Li<sub>2</sub>SrSiO<sub>4</sub> (lithium strontium orthosilicate) (space group No. 152) was studied in DFT-PBEsol, where its volume of the unit cell (24 atoms) equals 270.2 Å³.

Ba<sub>2</sub>Li<sub>2</sub>AsP (space group No. 59) was studied in hybrid DFT (HSE06), where its unit-cell volume equals 315.2 Å³ and its number of formula units Z equals 2.

Within DFT (r2SCAN), Ga<sub>2</sub>CuMg<sub>3</sub>Gd<sub>3</sub> (space group No. 189) is found to have a unit cell volume of 202.9 Å³ and a number of atoms in the cell of 9.

Within hybrid DFT (HSE06), TaPd5Ag2 (space group Fmmm) is found to have a unit cell volume (Z = 4) of 503.3 Å³.

W8NbMo (space group P-1) was studied in HSE12s+SOC, where its cell volume (Z = 1) equals 159.4 Å³ and its volume per atom equals 15.94 Å³.

ordered Sc<sub>0.75</sub>Al<sub>0.25</sub>N (space group No. 166) was studied in r2SCAN+rVV10, where its unit cell volume (hexagonal axes, 24 atoms) equals 253.0 Å³ and its volume per atom equals 10.54 Å³.

Within rVV10, Re<sub>3</sub>S<sub>5</sub>Te (space group No. 8) is found to have a cell volume V of 349.9 Å³ and a number of atoms in the cell of 18.

Within DFT (r2SCAN), Ni<sub>6</sub>Pt<sub>6</sub>CoFe (space group No. 8) is found to have a unit-cell volume of 366.9 Å³ and a number of atoms in the cell of 28.

IrRuBaGe<sub>2</sub> (space group No. 119) was studied in DFT (r2SCAN), where its cell volume equals 210.4 Å³ and its number of formula units Z equals 2.

Within PBE+U, KFeSiO4 (space group Pna21) is found to have a cell volume (28 atoms) of 449.7 Å³.

gamma-gallium(II) selenide (space group No. 160) was studied in rVV10, where its conventional cell volume (hexagonal axes, 12 atoms) equals 307.5 Å³.

Within r2SCAN+rVV10, Nb3MoSe8 (space group R3m) is found to have a unit cell volume (hexagonal axes, Z = 3) of 787.3 Å³.

Cs2Li2ThO4 (space group C2/m) was studied in DFT (r2SCAN), where its unit cell volume (Z = 2) equals 315.0 Å³ and its volume per atom equals 17.50 Å³.

Zn<sub>5</sub>BeS<sub>4</sub>Te<sub>2</sub> (space group No. 8) was studied in DFT (r2SCAN), where its cell volume (Z = 2) equals 514.8 Å³.

Within DFT (r2SCAN), Li<sub>2</sub>BC (space group No. 166) is found to have a cell volume V (hexagonal axes, 24 atoms) of 240.5 Å³ and a volume per atom of 10.02 Å³.

PtCaSb (space group No. 62) was studied in r2SCAN+rVV10, where its volume of the unit cell (Z = 4) equals 264.2 Å³.

SnCoIrMn (space group No. 216) was studied in MACE-MPA-0 (machine-learned potential), where its cell volume equals 236.9 Å³ and its number of formula units Z equals 4.

ScCsRb<sub>2</sub>F<sub>6</sub> (space group No. 87) was studied in DFT (r2SCAN), where its unit cell volume (Z = 2) equals 409.6 Å³.

Within DFT-PBEsol, Cd2SeTe (space group P3m1) is found to have a unit cell volume of 124.7 Å³ and a number of formula units Z of 1.

Within BLYP, ZrTiN2 (space group R-3m) is found to have a conventional cell volume (hexagonal axes, 24 atoms) of 270.4 Å³ and a volume per atom of 11.27 Å³.

Within r2SCAN-L, AlAg (space group No. 141) is found to have a cell volume V of 133.5 Å³, a number of atoms in the cell of 8 and a volume per atom of 16.69 Å³.

Pd2ZnAl (space group P4/mmm) was studied in DFT (LDA), where its volume of the conventional unit cell equals 53.69 Å³ and its number of atoms in the cell equals 4.

Within DFT (r2SCAN), ordered Hf<sub>1.5</sub>Zr<sub>2.5</sub>Zn (space group No. 38) is found to have a cell volume (20 atoms) of 422.5 Å³.

BaNiN (space group P42/mmc) was studied in DFT (r2SCAN), where its conventional cell volume (Z = 2) equals 111.2 Å³ and its volume per atom equals 18.54 Å³.